Computed values

compound & space group & system & method & result \\
\hline
Tl$_{3}$Sc$_{3}$PaS$_{8}$ & R$\bar{3}$m, No. 166 & at 300 K & r2SCAN+rVV10 & cubic anharmonicity of the forces at classical thermal amplitudes as a percentage of the harmonic term 18; percentage share of four-phonon interactions in the scattering of heat-conducting phonons 21; coherences' conductivity κ$_{C}$ as a percentage of total lattice thermal conductivity 15 \\
Ti3Ag3Au & Cmmm & -0.8% biaxial strain in the (010) plane & DFT (PBEsol) & lattice parameter a 4.649 Å; b 21.10 Å; c-axis lattice parameter 4.650 Å; mass per unit volume 9.672 g/cm^3; average distance from each atom to its closest neighbor 2.739 Å; shortest center-to-vertex distance in the Au coordination polyhedron 2.724 Å \\
rhombohedral HoOF & - & - & r2SCAN meta-GGA & root-mean-square displacement of holmium along the c axis at 298 K 0.062 Å; rms vibrational amplitude of holmium in a direction perpendicular to c at 298 K 0.061 Å; root-mean-square displacement of oxygen along the c axis at 298 K 0.073 Å; rms vibrational amplitude of oxygen in a direction perpendicular to c at 298 K 0.071 Å; root-mean-square displacement of fluorine along the c axis at 298 K 0.083 Å; rms vibrational amplitude of fluorine in a direction perpendicular to c at 298 K 0.087 Å \\
Mg$_{3}$Pd$_{2}$In$_{2}$ & R$\bar{3}$m, No. 166 & - & r2SCAN meta-GGA & ε′(633 nm) -4.6; ε$_{2}$ at 633 nm 21 \\